First-principles data

At the r2SCAN meta-GGA level, O9 Pb3 Sc4 (space group R$\bar{3}$m, rhombohedral) shows a cell volume V (hexagonal axes) of 673.4 Å³ and a number of atoms in the cell of 48.
According to DFT (PBEsol), Au2 Ca1 Pd4 Y1 (space group I4/mmm, tetragonal) has a unit-cell volume (Z = 2) of 274.2 Å³.
At the DFT (PBEsol) level, C1 Si5 (space group Imm2, orthorhombic) shows a unit cell volume (12 atoms) of 194.5 Å³ and a volume per atom of 16.21 Å³.
According to SevenNet-l3i5 (machine-learned potential), Al1 In2 N8 Sc4 Y1 (space group Pm, monoclinic) has a volume of the unit cell of 192.4 Å³ and a number of formula units Z of 1.
At the DFT (PBEsol) level, Ni1 Ti2 (space group I4/mcm, tetragonal) shows a unit cell volume of 171.7 Å³ and a number of formula units Z of 4.
According to DFT (PBEsol), Zr3CrSi4C8 (space group P1) has a cell volume (16 atoms) of 192.0 Å³ and a volume per atom of 12.00 Å³.
At the GFN1-xTB (tight binding) level, monoclinic gallium(III) oxide shows a cell volume V of 223.6 Å³, a number of formula units Z of 4 and a volume per atom of 11.18 Å³.
At the SevenNet-0 (machine-learned potential) level, As1 Bi1 Li2 O8 Pd4 (space group P4mm, tetragonal) shows a unit cell volume of 212.5 Å³, a number of atoms in the cell of 16 and a volume per atom of 13.28 Å³.
At the MACE-MPA-0 (machine-learned potential) level, Ir6 Ru1 (space group C2/m, monoclinic) shows a unit cell volume (Z = 2) of 200.4 Å³ and a volume per atom of 14.31 Å³.
At the r²SCAN+D3 level, Nb2 S11 Tl4 (space group P$\bar{1}$, triclinic) shows a unit cell volume (34 atoms) of 867.3 Å³.
At the r2SCAN meta-GGA level, Ce1 Co4 Lu1 (space group F$\bar{4}$3m, cubic) shows a unit cell volume of 358.8 Å³ and a number of formula units Z of 4.
According to r2SCAN meta-GGA, H2 Sc2 Sn1 (space group I4/mmm, tetragonal) has a cell volume V (Z = 2) of 139.5 Å³.
According to SevenNet-l3i5 (machine-learned potential), Ca4 In3 Rh1 (space group Pmm2, orthorhombic) has a unit cell volume of 227.2 Å³, a number of atoms in the cell of 8 and a volume per atom of 28.40 Å³.
According to DFT (PBE), As2 Co1 Li2 V1 (space group P$\bar{4}$m2, tetragonal) has a unit cell volume of 91.74 Å³ and a number of formula units Z of 1.
According to r2SCAN meta-GGA, ferrous hydroxide (space group P$\bar{3}$m1, trigonal) has a unit cell volume of 41.45 Å³, a number of formula units Z of 1 and a volume per atom of 8.290 Å³.
According to DFT (PBEsol), Ba1 O7 Sn2 Zr1 (space group Imma, orthorhombic) has a unit cell volume (44 atoms) of 590.7 Å³.
At the AM05 level, Hg1 Mg1 Se4 Zn2 (space group I$\bar{4}$2m, tetragonal) shows a volume of the conventional unit cell of 413.3 Å³, a number of formula units Z of 2 and a volume per atom of 25.83 Å³.
According to r²SCAN+rVV10, N2 Sr4 Te1 (space group R$\bar{3}$m, rhombohedral) has a volume of the unit cell (hexagonal axes, Z = 3) of 587.8 Å³.
According to DFT (PBE), In2 O3 S3 V2 (space group C2, monoclinic) has a unit cell volume (20 atoms) of 341.0 Å³ and a volume per atom of 17.05 Å³.
At the r²SCAN+rVV10 level, Dy1 K1 Se2 (space group R$\bar{3}$m, rhombohedral) shows a unit cell volume (hexagonal axes) of 340.4 Å³ and a number of formula units Z of 3.
According to r2SCAN meta-GGA, Ho1 Li1 Pt1 Sn1 (space group F$\bar{4}$3m, cubic) has a unit-cell volume (16 atoms) of 296.0 Å³ and a volume per atom of 18.50 Å³.
According to HSE06+D3, tetragonal CsO2 (space group I4/mmm) has a unit-cell volume (Z = 2) of 141.2 Å³ and a volume per atom of 23.53 Å³.
According to r2SCAN meta-GGA, Al2 As3 Ga1 (space group C222$_1$, orthorhombic) has a volume of the unit cell of 548.0 Å³ and a number of atoms in the cell of 24.
According to r²SCAN+rVV10, WMo3Te8 (space group Pmm2) has a unit cell volume of 309.8 Å³ and a number of formula units Z of 1.
At the r2SCAN meta-GGA level, Zn2SiGePAs3 (space group P1) shows a cell volume (8 atoms) of 170.4 Å³ and a volume per atom of 21.30 Å³.
At the SevenNet-l3i5 (machine-learned potential) level, LiBiSe3 (space group R-3c) (remark: doubtful: it relaxed to a cell whose proportions differ from the given one's by over 8%) shows a volume of the unit cell (hexagonal axes, Z = 6) of 793.6 Å³.
At the r2SCAN meta-GGA level, Ag3 S4 Ta1 (space group P$\bar{4}$3m, cubic) shows a unit-cell volume (8 atoms) of 225.0 Å³ and a volume per atom of 28.13 Å³.
At the SevenNet-l3i5 (machine-learned potential) level, Zn4In4Ga3Ge (space group P1) shows a volume of the conventional unit cell of 249.0 Å³ and a number of atoms in the cell of 12.
According to EAM (force field), Al3 Co1 Cu1 (space group P3m1, trigonal) has a volume of the conventional unit cell of 78.71 Å³ and a number of formula units Z of 1.
According to r²SCAN+U, Ga5Cr3O12 (space group P21/m) has a conventional cell volume of 421.6 Å³ and a number of formula units Z of 2.
At the r2SCAN meta-GGA level, As6 Hf4 Ru7 (space group Im$\bar{3}$m, cubic) shows a unit-cell volume (Z = 2) of 532.1 Å³ and a volume per atom of 15.65 Å³.
At the MACE-MPA-0 (machine-learned potential) level, Fe1 Ni1 O2 (space group C2/m, monoclinic) (remark: doubtful) shows a cell volume (8 atoms) of 81.54 Å³ and a volume per atom of 10.19 Å³.